{"formula": "GdLuGaAlO6", "sg": "I41/a", "xc": "DFT-HSE06", "cell volume V [Å³]": 1906, "number of atoms in the cell": 160}
{"formula": "Pd3NiAu2", "sg": "P4/mmm", "xc": "vdW-DF-cx", "unit-cell volume (6 atoms) [Å³]": 89.58, "volume per atom [Å³]": 14.93}
{"formula": "AgAl5S8", "sg": "F-43m", "xc": "DFT-r2SCAN", "unit cell volume [Å³]": 1037, "number of atoms in the cell": 56, "volume per atom [Å³]": 18.51}
{"formula": "Hf3ZrN4", "sg": "Pm-3m", "xc": "DFT-r2SCAN", "unit cell volume [Å³]": 93.00, "number of formula units Z": 1, "volume per atom [Å³]": 11.63}